InTi2HfC (space group P4/mmm) was studied in hybrid DFT (HSE06), where its volume of the unit cell (5 atoms) equals 80.40 Å³ and its volume per atom equals 16.08 Å³. GaAu (space group Pnma) was studied in DFT (r2SCAN), where its volume of the unit cell (8 atoms) equals 141.9 Å³ and its volume per atom equals 17.74 Å³. Be8HfTa3 (space group Fmmm) was studied in DFT (r2SCAN), where its volume of the unit cell equals 563.2 Å³ and its number of formula units Z equals 4. Within DFT (PBEsol), La5BaO8 (space group I-4) is found to have a volume of the unit cell of 430.3 Å³ and a number of atoms in the cell of 28. LiSi11BO24 (space group P1) was studied in DFT (r2SCAN), where its volume of the unit cell equals 759.2 Å³ and its number of atoms in the cell equals 37. Within DFT (PBE), InNaPI (space group R3m) is found to have a volume of the unit cell (hexagonal axes, Z = 3) of 346.2 Å³. Within PBE0, tetragonal SrHfO3 (space group I4/mcm) is found to have a volume of the unit cell (20 atoms) of 273.6 Å³ and a volume per atom of 13.68 Å³. Within DFT (r2SCAN), Al4NbTi3 (space group C2/m) is found to have a volume of the unit cell of 258.8 Å³, a number of formula units Z of 2 and a volume per atom of 16.18 Å³. Within DFT (PBE), ordered In0.2Ga0.8P (space group Imm2) is found to have a volume of the unit cell (20 atoms) of 437.8 Å³. Within DFT (r2SCAN), barium hexafluorosilicate (BaSiF6) (space group R-3) is found to have a volume of the unit cell (hexagonal axes, Z = 3) of 311.3 Å³ and a volume per atom of 12.97 Å³. V3(BO3)2 (space group Pnnm) was studied in r2SCAN+U, where its volume of the unit cell (22 atoms) equals 218.9 Å³. ZrInF5 (space group Imm2) was studied in DFT (PBEsol), where its volume of the unit cell (Z = 2) equals 298.1 Å³. Within DFT (r2SCAN), Co7Y3Si2 (space group R-3m) is found to have a volume of the unit cell (hexagonal axes) of 524.2 Å³, a number of atoms in the cell of 36 and a volume per atom of 14.56 Å³. InIr2Sc (space group Fm-3m) was studied in DFT (r2SCAN), where its volume of the unit cell (Z = 4) equals 264.2 Å³. Within SOGGA, wurtzite mercury telluride is found to have a volume of the unit cell of 136.5 Å³ and a number of formula units Z of 2. Bi4Pd4Te3Se (space group R3) was studied in optB88-vdW, where its volume of the unit cell (hexagonal axes) equals 934.6 Å³ and its number of formula units Z equals 3. In3P2As (space group I-4m2) was studied in DFT (PBEsol), where its volume of the unit cell equals 315.6 Å³ and its number of atoms in the cell equals 12. Within DFT (r2SCAN), Ag2GaAlO4 (space group Pc) is found to have a volume of the unit cell of 210.7 Å³ and a number of formula units Z of 2. PbSn2Cs3I9 (space group P-3m1) was studied in DFT (PBEsol), where its volume of the unit cell equals 704.6 Å³ and its number of formula units Z equals 1. Within DFT (r2SCAN), InRh2Li6 (space group R-3m) is found to have a volume of the unit cell (hexagonal axes, 27 atoms) of 398.2 Å³. Within PET-OMAD-S (machine-learned potential), Mg2CuScS4 (space group Fmm2) is found to have a volume of the unit cell (Z = 4) of 685.6 Å³ and a volume per atom of 21.42 Å³. Within DFT (PBEsol), InCs2P (space group Amm2) is found to have a volume of the unit cell (8 atoms) of 317.7 Å³. Within OFR2, Hf4AsSnN2 (space group P-6m2) is found to have a volume of the unit cell of 125.6 Å³, a number of atoms in the cell of 8 and a volume per atom of 15.70 Å³. ReSTe (space group P-3m1) was studied in vdW-DF, where its volume of the unit cell equals 140.8 Å³, its number of atoms in the cell equals 6 and its volume per atom equals 23.46 Å³. Within MACE-MPA-0 (machine-learned potential), BiInHg2Sr (space group C2/m) is found to have a volume of the unit cell (Z = 4) of 609.8 Å³. Within DFT (PBE), NaScSe2O6 (space group Pnma) is found to have a volume of the unit cell (Z = 4) of 602.8 Å³. TaZr3C2N2 (space group R-3m) was studied in DFT (r2SCAN), where its volume of the unit cell (hexagonal axes, 24 atoms) equals 288.9 Å³. Mg10Bi2Te7 (space group Cmc2_1) was studied in r2SCAN+rVV10, where its volume of the unit cell equals 2478 Å³, its number of atoms in the cell equals 76 and its volume per atom equals 32.61 Å³. Hf2TiS5Se (space group Cm) was studied in rev-vdW-DF2, where its volume of the unit cell (18 atoms) equals 386.0 Å³ and its volume per atom equals 21.45 Å³. AgSbSe2S (space group Cmc2_1) was studied in MACE-MPA-0 (machine-learned potential), where its volume of the unit cell (Z = 4) equals 496.2 Å³ and its volume per atom equals 24.81 Å³. Within hybrid DFT (HSE06), TaNbCo3Cu (space group R3m) (remark: doubtful: a missing or small moment may come from starting with too little spin, or none) is found to have a volume of the unit cell (hexagonal axes) of 226.8 Å³, a number of formula units Z of 3 and a volume per atom of 12.60 Å³. Within DFT (r2SCAN), In2SrBa (space group Fm-3m) is found to have a volume of the unit cell of 578.1 Å³ and a number of formula units Z of 4.